Crystal, Space group, Method, Remark, Result
CsRbAg2PdTe3, #11, DFT (r2SCAN), -, volume of the unit cell (16 atoms) 513.3 Å³; volume per atom 32.08 Å³
Pt2PdSn intermetallic, #123, DFT (r2SCAN), -, volume of the unit cell (Z = 1) 64.73 Å³
Mo2SSe3, #156, GFN1-xTB (tight binding), doubtful: it relaxed to a cell whose proportions differ from the given one's by over 8%, volume of the unit cell 117.6 Å³; number of formula units Z 1
TiSnSi2O8, #115, SevenNet-0 (machine-learned potential), -, volume of the unit cell 262.6 Å³; number of formula units Z 1
LaW2Ge2C, P4/mmm, hybrid DFT (HSE06), -, volume of the unit cell 100.9 Å³; number of formula units Z 1
ordered Sn0.75Si0.25, #115, DFT-LDA, -, volume of the unit cell 119.1 Å³; number of atoms in the cell 4
As4Se3SBr4, #8, PET-OMat-S+D3(BJ) (machine-learned potential), -, volume of the unit cell 625.7 Å³; number of formula units Z 2
yttrium gallium aluminum arsenide (YGa8Al7As16), #121, hybrid DFT (HSE06), -, volume of the unit cell 1509 Å³; number of formula units Z 2
Nb3TaTi4 intermetallic, #123, DFT (PBEsol), -, volume of the unit cell 134.3 Å³; number of formula units Z 1
LaY3Al8 intermetallic, #12, DFT (PBE), -, volume of the unit cell 1002 Å³; number of atoms in the cell 48
Hg2SnGeAs4, #82, r²SCAN+rVV10, -, volume of the unit cell 424.6 Å³; number of formula units Z 2
LiTi2O4 spinel, -, MACE-MPA-0 (machine-learned potential), -, volume of the unit cell 601.9 Å³; number of formula units Z 8
ZrTaC2, R-3m, DFT-LDA, -, "volume of the unit cell (hexagonal axes, Z = 3) 138.5 Å³"
Ni3Al3Si4, I4mm, DFT (r2SCAN), -, volume of the unit cell (Z = 4) 538.8 Å³
CuSbI, #164, r²SCAN+D4, -, volume of the unit cell (6 atoms) 180.3 Å³
TiMo intermetallic, #65, DFT-LDA, -, volume of the unit cell (Z = 2) 60.03 Å³
CaCu5 intermetallic, #216, rSCAN, -, volume of the unit cell 345.4 Å³; number of formula units Z 4
AuCu2 intermetallic, #63, EAM (force field), -, volume of the unit cell (12 atoms) 164.0 Å³
In2AlBi3 intermetallic, #8, optB88-vdW, -, volume of the unit cell (12 atoms) 355.8 Å³
V5ReRu4, P4/mmm, rev-vdW-DF2, -, volume of the unit cell (Z = 1) 134.4 Å³; volume per atom 13.44 Å³
YNiCu2Zn intermetallic, #44, DFT (r2SCAN), -, volume of the unit cell 156.7 Å³; number of atoms in the cell 10
manganese nitride (Mn2N), #194, TPSS, -, volume of the unit cell (6 atoms) 52.01 Å³
cesium lead mercury fluoride (Cs2PbHgF6), #148, r²SCAN+rVV10, -, volume of the unit cell (hexagonal axes) 611.1 Å³; number of formula units Z 3
gold indium silicide (Au12InSi), #148, DFT (PBEsol), -, "volume of the unit cell (hexagonal axes, 42 atoms) 726.8 Å³"